Within r²SCAN+rVV10 with HSE06 band edges, a film of tetragonal InGaAs2(100) [zincblende (110)] on cubic KMgF3(100) is found to have a valence band offset E_v(InGaAs2) − E_v(KMgF3) of 5.10 eV and a conduction band offset E_c(InGaAs2) − E_c(KMgF3) of -4.14 eV.
MgLi2F4 in Pbam, orthorhombic was studied in r²SCAN+rVV10, where its bulk modulus B equals 70 GPa.
Within r²SCAN, an Al16Ir7Sc6(110) slab in Fm-3m, cubic (terminated by a half layer of Al over 2 Sc) is found to have a work function of 4.12 eV.
Pt3RhB2 in Pm, monoclinic was studied in r²SCAN, where its bulk modulus B equals 247 GPa.
creedite (Ca3Al2(SO4)(OH)2F8·2H2O) was studied in r²SCAN, where its size of the S NMR quadrupolar coupling C_Q equals 1.62 MHz and its highest ν_NQR(S) equals 0.871 MHz.
HfAg2BaS4 in I222, orthorhombic was studied in r²SCAN+rVV10, where its E_form equals -1.32 eV per atom.
MnZn4Se5 in R3m, rhombohedral was studied in r²SCAN, where its stiffness coefficient c11 equals 103 GPa, its stiffness coefficient c12 equals 43.3 GPa, its stiffness coefficient c13 equals 38.7 GPa, its stiffness coefficient c33 equals 114 GPa, its stiffness coefficient c44 equals 21.8 GPa and its stiffness coefficient c14 equals -8.8 GPa.
Within HSE06 with spin–orbit coupling, n-type carriers in tetragonal InKRb2F6 is found to have a thermoelectric power at 600 K and a carrier density of 1e+18 cm⁻³ of -508 μV/K, a thermoelectric power at 600 K and a carrier density of 1e+19 cm⁻³ of -312 μV/K and a thermoelectric power at 600 K and a carrier density of 1e+20 cm⁻³ of -134 μV/K.